Computed values

| crystal | symmetry | case | method | remark | result | measured |
|---|---|---|---|---|---|---|
| Sc6Ge2PSe3 | C2/m | - | r2SCAN | - | elastic constant (C46) -7.5 GPa | - |
| SrNiCu | P-6m2 | - | r2SCAN | - | states at the Fermi level per eV per atom of its element (Sr 4d) 0.29; states at the Fermi level per eV per atom of its element (Ni 3d) 0.68; states at the Fermi level per eV per atom of its element (Cu 3d) 0.18 | - |
| AgSmAs₂ | Pnma, no. 62 | - | r2SCAN | - | bulk modulus 83 GPa | - |
| Ta₂Ba₂S₇ | C2/m, no. 12 | - | r2SCAN+rVV10 | - | energy above hull 178 meV/atom; cohesive energy 5.38 eV/atom; density 4.05 g/cm³; formation energy with spin-orbit coupling -1.497 eV/atom | - |
| Zr₇Ba₂O₁₆ | R3̄, no. 148 | - | HSE06 | - | computed band gap 5.43 eV | - |
| Ag₅Y₄Ca | P4/mmm, no. 123 | (001) slab, terminated by Ag over Y | r2SCAN | - | work function 4.02 eV | - |
| TeO₂ | C2/c, no. 15 | evaluated at temperature T = 300 K | r2SCAN+rVV10 | - | median free path (heat carriers) 25 nm; median speed (heat carriers) 2.3 km/s; median lifetime (heat carriers) 11 ps | - |
| CuPtZr₂ | Amm2, no. 38 | - | r2SCAN | - | bulk modulus 150 GPa | - |
| AlPt₅Fe₄ | P4/mmm, no. 123 | - | r2SCAN | - | plasma frequency 5.99 eV; rms Fermi velocity 6.28 ×10⁵ m/s; resistivity times mean free path 10.4 ×10⁻¹⁶ Ω m²; lowest plasma frequency 5.71 eV; highest plasma frequency 6.12 eV; resistivity times mean free path along best axis 9.11 ×10⁻¹⁶ Ω m² | - |
| Re₂MgBa₄O₁₂ | R3m, no. 160 | - | r2SCAN | - | electron effective mass 2.30 electron masses | - |
| C₃H₈NaO₆P | P2₁/c, no. 14 | - | r2SCAN+rVV10 | - | energy above hull 176 meV/atom; cohesive energy 4.37 eV/atom; density 1.86 g/cm³ | - |
| GeSi3 | P-4m2 | Sb on Ge's site | r2SCAN with HSE06 band edges | further charges may be stable | transition level above valence band (+1/0) 0.90 eV; transition level below conduction band (+1/0) 0.03 eV | - |
| Zr3Ru | Cmcm | - | r2SCAN | - | states at the Fermi level 1.15 per eV per atom | - |
| In₂Au₃Ni | P3̄m1, no. 164 | - | LDA | - | volume 16.7 Å³ per atom | - |
| AlAu₆Hf | C2/m, no. 12 | - | r2SCAN | - | field gradient Vzz (Hf) 5.83 ×10²¹ V/m²; quadrupole coupling size (Hf) 475 MHz; highest NQR line (Hf) 96.8 MHz; field gradient Vzz (Al) 1.33 ×10²¹ V/m²; field gradient's asymmetry (Al) 0.86 | - |
| AlSbO₄ | P2/c, no. 13 | same cell size and shape as AlVO₄ | r2SCAN | - | static dielectric constant 9.9 | unstrained AlSbO4 (P42/mnm): static permittivity = 6.3 (ceramic, at 4 GHz) |
| hexagonal SrCuAs(101̄2)/tetragonal MgAs₄(101) heterostructure | - | - | r2SCAN+rVV10 with HSE06 band edges | - | valence offset (film less substrate) 0.724 eV; conduction offset (film less substrate) -0.154 eV | - |
| Ag₅SiO₄ | Pnnm, no. 58 | - | r2SCAN | - | electron effective mass 0.64 electron masses | - |
| Zn₅Mg₇Ca | Imm2, no. 44 | - | r2SCAN | - | reflectance (450 nm) 79 %; reflectance (550 nm) 80 %; reflectance (633 nm) 79 %; reflectance (650 nm) 79 % | - |
| Ti₄CaSrO₈ | Amm2, no. 38 | - | BEEF-vdW | - | density of states within about 0.4 eV of the Fermi level 0.457 states/eV per atom | - |
| Pd₃ScLa | P2₁/c, no. 14 | - | r2SCAN | - | states at the Fermi level per eV per atom of its element (La 5d) 0.72; states at the Fermi level per eV per atom of its element (La 4f) 0.063; states at the Fermi level per eV per atom of its element (Sc 3d) 0.68; states at the Fermi level per eV per atom of its element (Pd 4d) 0.13 | - |
| SrHSBr | P6₃mc, no. 186 | (112̄0) slab, 9.3 Å thick layer | HSE12s | doubtful: it includes the strain energy of another functional's geometry | surface energy 0.30 J/m² | - |
| Sn₃HfS₃Se₅ | P3m1, no. 156 | Cl_S center (site 3 of 3), 1 of 9 replaced | LDA | - | computed gap between filled and empty levels 0.000 eV | - |
| K2Au2SnS4 | P-1 | N on S's site, site 2i at 0.28 0.41 0.78 | HSE06 | - | transition level above valence band (+1/0) 0.15 eV; transition level below conduction band (+1/0) 2.52 eV; transition level above valence band (0/-1) 1.59 eV; transition level below conduction band (0/-1) 1.08 eV | - |
| Mg2ZrNi9 | R-3m | - | r2SCAN | - | mean Bader charge (Mg) 1.59 e; mean Bader charge (Zr) 1.74 e; mean Bader charge (Ni) -0.55 e | - |
| Sr3Ti2NbO9 | P-3m1 | - | r2SCAN+U | - | shear modulus 111 GPa; Young's modulus 278 GPa; Poisson ratio 0.25; density 5.33 g/cm³; hydrostatic bulk modulus 186 GPa; universal anisotropy index 0.05 | - |
| FeSiP₃O₁₁ | R3̄c, no. 167 | evaluated at temperature T = 600 K | r2SCAN+U | - | lattice thermal conductivity (a) 2.2 W/(m K); lattice thermal conductivity (b) 2.2 W/(m K); lattice thermal conductivity (c) 2.5 W/(m K) | - |
| RhTi7Si8O28 | C2 | - | r2SCAN+U | - | volume 11.0 Å³ per atom | - |
| Al₂NiY₆ | P6̄2m, no. 189 | - | r2SCAN | - | shear modulus 30.7 GPa; Young's modulus 78.0 GPa; Poisson ratio 0.27; density 4.48 g/cm³; hydrostatic bulk modulus 56.9 GPa; universal anisotropy index 0.24 | - |
| GaPt₂Y₂ | Immm, no. 71 | - | r2SCAN | - | bulk modulus 123 GPa | - |
| Au₂NiSr₈ | C2/m, no. 12 | - | r2SCAN | - | shear modulus 8.9 GPa; Young's modulus 23.4 GPa; Poisson ratio 0.32; density 4.21 g/cm³; hydrostatic bulk modulus 21.4 GPa; universal anisotropy index 1.0 | - |
| AlZnBTe₄ | I4̄, no. 82 | - | LDA | - | lowest optical phonon at the zone centre (negative if imaginary) 66.09 cm⁻¹ | - |